At the PBEsol level, trigonal MgPd₃Cu₂ (space group P3̄m1) shows a unit cell volume of 81.73 Å³ and a number of formula units Z of 1.
At the r²SCAN level, orthorhombic ZrTi₂S (space group Cmcm) shows a unit cell volume of 261.9 Å³ and a number of atoms in the cell of 16.
At the HSE06 level, tetragonal MoRh₂ (space group I4/mmm) shows a unit cell volume of 84.35 Å³, a number of formula units Z of 2 and a volume per atom of 14.06 Å³.
According to LDA, hexagonal BiSF (space group P6₃mc) has a unit cell volume (6 atoms) of 123.4 Å³.
According to rVV10, triclinic C₂₀H₁₄N₂ (space group P1̄) (remark: doubtful: the cell isn't fully relaxed) has a unit cell volume (72 atoms) of 641.8 Å³.
According to r²SCAN+U, rhombohedral Mg₃₁NiO₃₂ (space group R3̄m) has a unit cell volume (hexagonal axes) of 1784 Å³, a number of atoms in the cell of 192 and a volume per atom of 9.290 Å³.
According to r²SCAN-L, hexagonal AgCu₆In (space group P6̄m2) has a unit cell volume (8 atoms) of 110.0 Å³.
At the PET-MAD-S 1.6+D3(BJ) (machine-learned potential) level, B2AsBi (space group R3m) shows a unit cell volume (hexagonal axes) of 404.2 Å³ and a number of formula units Z of 6.